* SrRu2S4O2 in C2, biaxial ε_∥ = -2%, (001) plane: PBEsol+DMFT electronic heat capacity coefficient γ 9.558 mJ/(mol K²)
* MoRuIr6Co4 in P-1: PBEsol+DMFT electronic heat capacity coefficient γ 44.64 mJ/(mol K²)
* VTiNbS6 in R3, on the lattice of VHfNbS6: PBEsol+DMFT electronic heat capacity coefficient γ 48.519 mJ/(mol K²)
* La3MnBi5 in P6_3/mcm: r2SCAN+rVV10 cohesive energy 4.06 eV/atom, states at Fermi level 0.39 per eV per atom, unenhanced Sommerfeld coefficient 8.19 mJ/(mol K²), density 9.41 g/cm³, formation energy with spin-orbit coupling -0.869 eV/atom